We ran revTPSS on ZrWC2 (Pmm2) and found that its volume of the conventional unit cell is 46.87 Å³ and its number of formula units Z is 1.

When ditungsten nitride (W2N) (P6_3/mmc) is calculated with DFT-PBEsol, the cell volume V is 71.83 Å³ and the number of formula units Z is 2.

We ran DFT (r2SCAN) on Ta2WNbC4 (Cmmm) and found that its unit cell volume is 175.1 Å³ and its number of formula units Z is 2.

We ran MACE-MPA-0 (machine-learned potential) on TaNbMo14 (Cmmm) and found that its cell volume (32 atoms) is 511.9 Å³.

We ran r²SCAN+U on Li2PbW2TeO12 (P2/c) and found that its volume of the unit cell is 415.8 Å³ and its number of atoms in the cell is 36.

We ran DFT (r2SCAN) on Mg2SeTe (P3m1) and found that its cell volume V is 119.5 Å³ and its number of formula units Z is 1.

We ran DFT (r2SCAN) on Na2InPuF8 (Pmmm) and found that its cell volume V (12 atoms) is 158.4 Å³.

We ran MACE-MPA-0 (machine-learned potential) on Ag3TiAl4 (P4/mmm) and found that its cell volume V (8 atoms) is 131.2 Å³.

We ran DFT (r2SCAN) on CsRbAu2F8 (Imm2) and found that its volume of the unit cell (24 atoms) is 432.8 Å³.

We ran r²SCAN+rVV10 on Rb2KErCl6 (P21/c) and found that its cell volume V (Z = 2) is 628.0 Å³.

When Ba4PbTe5 (I4/mmm) is calculated with hybrid DFT (HSE06), the volume of the conventional unit cell is 839.5 Å³ and the number of atoms in the cell is 20.

We ran rev-vdW-DF2 on W2Mo2Se3Te5 (Pm) and found that its unit-cell volume is 297.7 Å³, its number of formula units Z is 1 and its volume per atom is 24.81 Å³.

When Tl2SBr5Cl (I4mm) is calculated with hybrid DFT (HSE06), the cell volume (18 atoms) is 555.6 Å³ and the volume per atom is 30.87 Å³.

We ran r²SCAN+rVV10 on Cu2Sb-type manganese aluminum germanide and found that its unit cell volume is 88.26 Å³, its number of formula units Z is 2 and its volume per atom is 14.71 Å³.

When Ag3NbTe3S (R3m) is calculated with DFT (r2SCAN), the unit-cell volume (hexagonal axes, Z = 3) is 754.0 Å³.

We ran WC on In3GaSb4 (Pmm2) and found that its cell volume (8 atoms) is 269.1 Å³.